{"compound": "tetragonal AgBa₂O₆Te", "space_group": "I4/m, tetragonal", "method": "HSE06", "highest vibration at Γ, without the longitudinal shift, in HSE06 [cm⁻¹]": 709, "strength of the strongest infrared line in HSE06 [km/mol per formula unit]": 2831, "strength per volume of all the infrared lines in HSE06 [km/mol per Å³]": 58.95, "share of the strongest infrared line in the strength of all, in HSE06 [%]": 33}
{"compound": "rhombohedral Ag₄Br₅Cu", "space_group": "R3m, rhombohedral", "method": "HSE06", "highest vibration at Γ, without the longitudinal shift, in HSE06 [cm⁻¹]": 156, "strength of the strongest infrared line in HSE06 [km/mol per formula unit]": 189, "strength per volume of all the infrared lines in HSE06 [km/mol per Å³]": 1.78, "share of the strongest infrared line in the strength of all, in HSE06 [%]": 36}
{"compound": "AgCuZnGeTe4", "space_group": "I-4", "method": "HSE06", "highest vibration at Γ, without the longitudinal shift, in HSE06 [cm⁻¹]": 229, "strength of the strongest infrared line in HSE06 [km/mol per formula unit]": 215, "strength per volume of all the infrared lines in HSE06 [km/mol per Å³]": 3.24, "share of the strongest infrared line in the strength of all, in HSE06 [%]": 29}